Simulation summary

## tetragonal LaCoGeSi<sub>2</sub> in I4mm
r2SCAN results
mean Bader basin volume V<sub>Bader</sub> of La: 20.1 Å³
mean Bader basin volume V<sub>Bader</sub> of Co: 14.8 Å³
mean Bader basin volume V<sub>Bader</sub> of Ge: 19.3 Å³
mean Bader basin volume V<sub>Bader</sub> of Si: 16.3 Å³

## triclinic Na<sub>2</sub>CaMnAl<sub>2</sub>(PO<sub>4</sub>)<sub>2</sub>(OH)<sub>2</sub>F<sub>4</sub> in P-1
r²SCAN+U results
mean Bader basin volume V<sub>Bader</sub> of O: 14.3 Å³
mean Bader basin volume V<sub>Bader</sub> of F: 13.6 Å³

## tetragonal HfTa<sub>2</sub>Ga<sub>2</sub> in P4/mbm
r2SCAN results
mean Bader basin volume V<sub>Bader</sub> of Hf: 15.4 Å³
mean Bader basin volume V<sub>Bader</sub> of Ta: 18.0 Å³
mean Bader basin volume V<sub>Bader</sub> of Ga: 17.3 Å³

## cubic Pt<sub>2</sub>Sc<sub>2</sub>O<sub>7</sub> in Fd-3m
r2SCAN results
mean Bader basin volume V<sub>Bader</sub> of Pt: 12.8 Å³
mean Bader basin volume V<sub>Bader</sub> of Sc: 8.5 Å³
mean Bader basin volume V<sub>Bader</sub> of O: 11.0 Å³

## monoclinic C<sub>6</sub>H<sub>10</sub>F<sub>6</sub>N<sub>2</sub>Si in P2/c
r²SCAN+rVV10 results
mean Bader basin volume V<sub>Bader</sub> of N: 11.9 Å³
mean Bader basin volume V<sub>Bader</sub> of H: 3.7 Å³
mean Bader basin volume V<sub>Bader</sub> of Si: 2.3 Å³
mean Bader basin volume V<sub>Bader</sub> of C: 10.8 Å³
mean Bader basin volume V<sub>Bader</sub> of F: 14.2 Å³

## Li3Pd3Zn2 in R3m
r2SCAN results
mean Bader basin volume V<sub>Bader</sub> of Li: 3.3 Å³
mean Bader basin volume V<sub>Bader</sub> of Pd: 22.6 Å³
mean Bader basin volume V<sub>Bader</sub> of Zn: 15.5 Å³

## tetragonal BaSc<sub>2</sub>As<sub>2</sub>O in P4/mmm
r2SCAN results
mean Bader basin volume V<sub>Bader</sub> of Ba: 28.0 Å³
mean Bader basin volume V<sub>Bader</sub> of Sc: 10.3 Å³
mean Bader basin volume V<sub>Bader</sub> of As: 34.6 Å³
mean Bader basin volume V<sub>Bader</sub> of O: 14.4 Å³

## CdAtBr in P21/m
r²SCAN+rVV10 results
mean Bader basin volume V<sub>Bader</sub> of Cd: 18.5 Å³
mean Bader basin volume V<sub>Bader</sub> of At: 46.8 Å³
mean Bader basin volume V<sub>Bader</sub> of Br: 37.2 Å³

## monoclinic NaV<sub>5</sub>S<sub>8</sub> in Cm
r2SCAN results
mean Bader basin volume V<sub>Bader</sub> of Na: 10.9 Å³
mean Bader basin volume V<sub>Bader</sub> of V: 9.5 Å³
mean Bader basin volume V<sub>Bader</sub> of S: 24.1 Å³

## monoclinic Cs<sub>2</sub>MgU<sub>2</sub>Te<sub>6</sub> in C2/m
r²SCAN+rVV10 results
mean Bader basin volume V<sub>Bader</sub> of Cs: 40.5 Å³
mean Bader basin volume V<sub>Bader</sub> of Mg: 7.2 Å³
mean Bader basin volume V<sub>Bader</sub> of U: 22.8 Å³
mean Bader basin volume V<sub>Bader</sub> of Te: 49.0 Å³

## tetragonal SrLaRh<sub>2</sub>N<sub>2</sub> in P-4m2
r2SCAN results
mean Bader basin volume V<sub>Bader</sub> of Sr: 17.9 Å³
mean Bader basin volume V<sub>Bader</sub> of La: 20.0 Å³
mean Bader basin volume V<sub>Bader</sub> of Rh: 23.4 Å³
mean Bader basin volume V<sub>Bader</sub> of N: 12.4 Å³

## In2Sn in Fm-3m
r2SCAN results
mean Bader basin volume V<sub>Bader</sub> of In: 30.4 Å³
mean Bader basin volume V<sub>Bader</sub> of Sn: 31.7 Å³

## tetragonal Cs<sub>2</sub>ReBr<sub>2</sub>Cl<sub>4</sub> in I4/mmm
r²SCAN+rVV10 results
mean Bader basin volume V<sub>Bader</sub> of Cs: 35.6 Å³
mean Bader basin volume V<sub>Bader</sub> of Re: 13.8 Å³
mean Bader basin volume V<sub>Bader</sub> of Br: 34.9 Å³
mean Bader basin volume V<sub>Bader</sub> of Cl: 30.1 Å³

## monoclinic Na<sub>3</sub>Sr<sub>2</sub>UO<sub>6</sub> in C2/m
r²SCAN+U results
mean Bader basin volume V<sub>Bader</sub> of Na: 9.1 Å³
mean Bader basin volume V<sub>Bader</sub> of Sr: 16.9 Å³
mean Bader basin volume V<sub>Bader</sub> of U: 15.6 Å³
mean Bader basin volume V<sub>Bader</sub> of O: 17.8 Å³

## tetragonal Pt<sub>3</sub>Si in I4/mcm
r2SCAN results
mean Bader basin volume V<sub>Bader</sub> of Pt: 16.8 Å³
mean Bader basin volume V<sub>Bader</sub> of Si: 8.4 Å³

## rhombohedral Ti<sub>3</sub>Ni<sub>4</sub>Zn in R-3m
r2SCAN results
mean Bader basin volume V<sub>Bader</sub> of Ti: 9.6 Å³
mean Bader basin volume V<sub>Bader</sub> of Ni: 15.3 Å³
mean Bader basin volume V<sub>Bader</sub> of Zn: 13.3 Å³

## rhombohedral MnPSe<sub>3</sub> in R-3
r²SCAN+rVV10 results
mean Bader basin volume V<sub>Bader</sub> of Mn: 12.6 Å³
mean Bader basin volume V<sub>Bader</sub> of P: 14.8 Å³
mean Bader basin volume V<sub>Bader</sub> of Se: 29.8 Å³

## orthorhombic Sr<sub>3</sub>Mg<sub>9</sub>Zn<sub>2</sub> in Immm
r2SCAN results
mean Bader basin volume V<sub>Bader</sub> of Sr: 23.4 Å³
mean Bader basin volume V<sub>Bader</sub> of Mg: 23.4 Å³
mean Bader basin volume V<sub>Bader</sub> of Zn: 52.6 Å³

## monoclinic C<sub>6</sub>H<sub>12</sub>N<sub>2</sub>O<sub>8</sub>S<sub>3</sub>Zn in P2<sub>1</sub>
r²SCAN+rVV10 results
mean Bader basin volume V<sub>Bader</sub> of N: 14.0 Å³
mean Bader basin volume V<sub>Bader</sub> of H: 2.9 Å³
mean Bader basin volume V<sub>Bader</sub> of Zn: 8.9 Å³
mean Bader basin volume V<sub>Bader</sub> of C: 7.3 Å³
mean Bader basin volume V<sub>Bader</sub> of O: 16.0 Å³
mean Bader basin volume V<sub>Bader</sub> of S: 22.3 Å³

## MnFeCl5 in C2/c
r²SCAN+U+rVV10 results
mean Bader basin volume V<sub>Bader</sub> of Mn: 11.2 Å³
mean Bader basin volume V<sub>Bader</sub> of Fe: 11.4 Å³
mean Bader basin volume V<sub>Bader</sub> of Cl: 31.8 Å³

## Gd<sub>2</sub>Pd<sub>2</sub>O<sub>7</sub> pyrochlore
r2SCAN results
mean Bader basin volume V<sub>Bader</sub> of Gd: 13.8 Å³
mean Bader basin volume V<sub>Bader</sub> of Pd: 11.4 Å³
mean Bader basin volume V<sub>Bader</sub> of O: 11.9 Å³

## triclinic MgMnV<sub>4</sub>O<sub>12</sub> in P1
r²SCAN+U results
mean Bader basin volume V<sub>Bader</sub> of Mg: 4.7 Å³
mean Bader basin volume V<sub>Bader</sub> of Mn: 7.9 Å³
mean Bader basin volume V<sub>Bader</sub> of V: 6.8 Å³
mean Bader basin volume V<sub>Bader</sub> of O: 12.7 Å³

## rhombohedral Ba<sub>3</sub>Pd<sub>2</sub>Pt<sub>7</sub> in R-3m
r2SCAN results
mean Bader basin volume V<sub>Bader</sub> of Ba: 21.9 Å³
mean Bader basin volume V<sub>Bader</sub> of Pd: 17.1 Å³
mean Bader basin volume V<sub>Bader</sub> of Pt: 20.4 Å³

## tetragonal CaRh<sub>2</sub>B<sub>2</sub> in I4/mmm
r2SCAN results
mean Bader basin volume V<sub>Bader</sub> of Ca: 13.4 Å³
mean Bader basin volume V<sub>Bader</sub> of Rh: 17.9 Å³
mean Bader basin volume V<sub>Bader</sub> of B: 12.0 Å³

## orthorhombic Y<sub>2</sub>In<sub>3</sub>Si in Pmm2
r2SCAN results
mean Bader basin volume V<sub>Bader</sub> of Y: 17.9 Å³
mean Bader basin volume V<sub>Bader</sub> of In: 27.9 Å³
mean Bader basin volume V<sub>Bader</sub> of Si: 25.5 Å³

## cubic CaRh<sub>4</sub>As<sub>12</sub> in Im-3
r2SCAN results
mean Bader basin volume V<sub>Bader</sub> of Ca: 14.1 Å³
mean Bader basin volume V<sub>Bader</sub> of Rh: 16.9 Å³
mean Bader basin volume V<sub>Bader</sub> of As: 19.6 Å³

## tetragonal Sc<sub>3</sub>Au<sub>4</sub>In in P4/mmm
r2SCAN results
mean Bader basin volume V<sub>Bader</sub> of Sc: 10.9 Å³
mean Bader basin volume V<sub>Bader</sub> of Au: 25.8 Å³
mean Bader basin volume V<sub>Bader</sub> of In: 18.8 Å³

## orthorhombic Ag<sub>2</sub>Zn<sub>3</sub>Ga<sub>8</sub> in Cmmm
r2SCAN results
mean Bader basin volume V<sub>Bader</sub> of Ag: 20.7 Å³
mean Bader basin volume V<sub>Bader</sub> of Zn: 15.0 Å³
mean Bader basin volume V<sub>Bader</sub> of Ga: 18.5 Å³

## orthorhombic LaCuIn<sub>4</sub> in Cmcm
r2SCAN results
mean Bader basin volume V<sub>Bader</sub> of La: 24.6 Å³
mean Bader basin volume V<sub>Bader</sub> of Cu: 16.9 Å³
mean Bader basin volume V<sub>Bader</sub> of In: 25.2 Å³

## CoInSn in F-43m
r2SCAN results
mean Bader basin volume V<sub>Bader</sub> of Co: 15.4 Å³
mean Bader basin volume V<sub>Bader</sub> of In: 19.9 Å³
mean Bader basin volume V<sub>Bader</sub> of Sn: 22.9 Å³

## C7H7IN2O3 in P-1
r²SCAN+rVV10 results
mean Bader basin volume V<sub>Bader</sub> of C: 9.1 Å³
mean Bader basin volume V<sub>Bader</sub> of H: 5.4 Å³
mean Bader basin volume V<sub>Bader</sub> of O: 15.6 Å³
mean Bader basin volume V<sub>Bader</sub> of N: 11.3 Å³
mean Bader basin volume V<sub>Bader</sub> of I: 44.5 Å³

## tetragonal Y<sub>2</sub>PtGa in P4/mmm
r2SCAN results
mean Bader basin volume V<sub>Bader</sub> of Y: 15.6 Å³
mean Bader basin volume V<sub>Bader</sub> of Pt: 30.7 Å³
mean Bader basin volume V<sub>Bader</sub> of Ga: 25.8 Å³